Computed values

Task: estimate the r²SCAN result for ZrS (001) in I41md (top layer Zr, then S, from the bulk band edges).
Answer: surface ionization potential (IP) 4.44 eV